Computed values

With DFT-PBEsol, we obtain for Pb2NbSnO6 (P4mm) a unit cell volume of 144.9 Å³ and a number of atoms in the cell of 10.
With hybrid DFT (HSE06), we obtain for Ti4Rh4AsP3 (P-43m) a unit cell volume of 187.8 Å³ and a number of atoms in the cell of 12.
Calculations on CaMgFeTe3 (P21/m) with DFT (r2SCAN) yield a unit cell volume (36 atoms) of 1108 Å³.
With r²SCAN+rVV10, we obtain for CsAsS3 (Immm, #71) a unit cell volume (Z = 4) of 604.4 Å³.
Calculations on BaMgCdPAs (Cmc21, #36) with PET-MAD-S 1.6 (machine-learned potential) yield a unit cell volume of 505.5 Å³ and a number of atoms in the cell of 20.
Calculations on TlP (P3121, #152) with DFT (r2SCAN) yield a unit cell volume of 168.5 Å³ and a number of formula units Z of 3.
Calculations on Li5AgO4 (C2/m) with SevenNet-l3i5 (machine-learned potential) yield a unit cell volume (20 atoms) of 213.0 Å³.
Calculations on Cr3O5(OH) (Cm, #8) with r²SCAN+U yield a unit cell volume of 184.8 Å³ and a number of atoms in the cell of 20.
Calculations on AlWO4 (C2/m, #12) with DFT (r2SCAN) yield a unit cell volume of 237.6 Å³ and a number of formula units Z of 4.
With DFT (r2SCAN), we obtain for ZrPtZn (P-62m, #189) a unit cell volume (Z = 3) of 156.5 Å³.
With DFT-PBE, we obtain for K2La2Sb2O (Imm2, #44) a unit cell volume (14 atoms) of 433.9 Å³.
With B3LYP, we obtain for Pb7PdZr8O24 (Cm) a unit cell volume of 1199 Å³ and a number of formula units Z of 2.
Calculations on ScAuSi (P-6m2) with DFT (r2SCAN) yield a unit cell volume of 106.0 Å³ and a number of formula units Z of 2.
With r²SCAN+U, we obtain for BaCoF5 (P212121, #19) a unit cell volume (Z = 4) of 393.4 Å³.
With BLYP, we obtain for Ni3Ag (Pm-3m, #221) a unit cell volume (Z = 1) of 53.25 Å³.
Calculations on Ba2CoGa (R3m, #160) with DFT-PBEsol yield a unit cell volume (hexagonal axes, 12 atoms) of 397.7 Å³.
With hybrid DFT (HSE06), we obtain for BaCr2O5 (Pmmn, #59) a unit cell volume of 227.2 Å³ and a number of atoms in the cell of 16.
With DFT-PBEsol, we obtain for NbWVC3 (Cm, #8) a unit cell volume (12 atoms) of 123.1 Å³.
Calculations on TiN (P63/mmc) with DFT (LDA) yield a unit cell volume of 75.11 Å³ and a number of formula units Z of 4.
With DFT-PBEsol, we obtain for MoPt3Si2 (P4/mmm, #123) a unit cell volume (Z = 1) of 85.68 Å³.
With r²SCAN+U, we obtain for RbNaNiF6 (F-43m, #216) a unit cell volume (Z = 4) of 523.1 Å³ and a volume per atom of 14.53 Å³.
With PET-OMat-S (machine-learned potential), we obtain for Cr2Mn3Al (P4/mmm, #123) a unit cell volume of 68.75 Å³, a number of formula units Z of 1 and a volume per atom of 11.46 Å³.
With DFT-PBEsol, we obtain for MgV4C4 (I4/m) a unit cell volume of 182.0 Å³, a number of atoms in the cell of 18 and a volume per atom of 10.11 Å³.
With SevenNet-l3i5+D3(BJ) (machine-learned potential), we obtain for scheelite-type ZrGeO4 a unit cell volume (Z = 4) of 256.1 Å³.
With hybrid DFT (HSE06), we obtain for Ti3NbRu4 (Pmmm, #47) a unit cell volume (Z = 1) of 116.6 Å³ and a volume per atom of 14.58 Å³.
With hybrid DFT (HSE06), we obtain for NiAuSn4 (P4/mmm) a unit cell volume of 135.7 Å³ and a number of atoms in the cell of 6.
With PET-OMAD-S (machine-learned potential), we obtain for BAs (P63/mmc, #194) a unit cell volume (4 atoms) of 49.59 Å³.
With DFT (LDA), we obtain for Ti5Si (Cmmm, #65) (remark: doubtful: it relaxed to a cell whose proportions differ from the given one's by over 8%) a unit cell volume (12 atoms) of 181.6 Å³ and a volume per atom of 15.13 Å³.
With DFT (r2SCAN), we obtain for CaGa2SnN4 (I-42m) a unit cell volume of 220.2 Å³, a number of atoms in the cell of 16 and a volume per atom of 13.76 Å³.
Calculations on Cs3CuNiO4 (Cmcm, #63) with PBE+U yield a unit cell volume (Z = 4) of 741.6 Å³ and a volume per atom of 20.60 Å³.
Calculations on Rb3NbSe3Te (Cmc21, #36) with hybrid DFT (HSE06) yield a unit cell volume of 1248 Å³ and a number of formula units Z of 4.
With r²SCAN+rVV10, we obtain for LiTcO4·3H2O (P63mc, #186) a unit cell volume (Z = 2) of 278.1 Å³.